Simulation summary

BaCd2Sb2 [Fmmm] by HSE06 hybrid DFT -> cell volume 623.4 Å³, number of formula units Z 4
Ni₃In₂Se₂ shandite by r2SCAN meta-GGA -> unit-cell volume (hexagonal axes, Z = 3) 360.6 Å³
HfZrGe [P4/nmm] by DFT-LDA -> unit-cell volume 112.6 Å³, number of formula units Z 2, volume per atom 18.76 Å³
rhombohedral Ge₂Si₃ [R3m] by HSEsol -> unit-cell volume (hexagonal axes) 622.0 Å³, number of formula units Z 6
tetragonal Pd₁₀ZnCd [P4/mmm] by MACE-MPA-0 (machine-learned potential) -> conventional cell volume (12 atoms) 187.7 Å³
tetragonal YAgSe₂ [P4̄2₁m] by PET-MAD-S 1.6 (machine-learned potential) -> cell volume V 196.5 Å³, number of formula units Z 2, volume per atom 24.56 Å³
cubic Li₃NbS₄ [I4̄3m] by DFT (PBE) -> unit-cell volume (Z = 2) 311.2 Å³
tetragonal RaAuH₂ [I4/mcm] by r2SCAN+rVV10 -> unit cell volume 296.0 Å³, number of atoms in the cell 16, volume per atom 18.50 Å³
tetragonal Cs₂NiBr₅ [P4/mmm] by DFT (PBEsol) -> volume of the unit cell (8 atoms) 281.1 Å³
trigonal GaInSb₂ [P3m1] by revPBE -> unit cell volume 138.4 Å³, number of atoms in the cell 4, volume per atom 34.60 Å³
monoclinic Cu₄Zr₂Te₅S [Cm] by DFT (PBEsol) -> unit cell volume 559.3 Å³, number of formula units Z 2, volume per atom 23.31 Å³
rocksalt magnesium selenide by DFT-LDA -> cell volume 156.9 Å³, number of atoms in the cell 8
orthorhombic BaCaZr₂O₆ [Cmmm] by DFT (PBEsol) -> unit cell volume (20 atoms) 280.3 Å³
Zr₂GeC MAX phase by HSE06 hybrid DFT -> cell volume V (Z = 2) 131.0 Å³
rhombohedral P₄O₁₀ (tetraphosphorus decaoxide) [R3c] by r2SCAN meta-GGA -> volume of the unit cell (hexagonal axes, Z = 6) 1447 Å³, volume per atom 17.23 Å³
rhombohedral InGaAl₃N₅ [R3m] by DFT (PBEsol) -> volume of the conventional unit cell (hexagonal axes) 348.2 Å³, number of formula units Z 3
monoclinic Rb₂HOBr [P2₁/m] by DFT (PBEsol) -> unit cell volume 255.6 Å³, number of formula units Z 2
orthorhombic CaTi₂O₄ [Cmcm] by BEEF-vdW -> volume of the conventional unit cell (Z = 4) 309.6 Å³, volume per atom 11.06 Å³
PbO2 [Pnnm] by DFT-LDA -> unit cell volume 79.48 Å³, number of formula units Z 2
monoclinic Mg₄BiPN₆ [Cm] by DFT (PBEsol) -> unit cell volume (24 atoms) 303.6 Å³
monoclinic C₁₀H₁₅NO [P2₁] by r2SCAN+rVV10 -> volume of the unit cell 430.4 Å³, number of atoms in the cell 54
rhombohedral BaAgCu₂ [R3̄m] by MS-PBEl -> unit cell volume (hexagonal axes, 12 atoms) 283.2 Å³, volume per atom 23.60 Å³
tetragonal Rh₆CoCuGa₈ [I4/mmm] by DFT (PBEsol) -> unit cell volume 421.3 Å³, number of atoms in the cell 32
A15 trivanadium silicide [Pm3̄n] by DFT-LDA -> conventional cell volume 98.37 Å³, number of formula units Z 2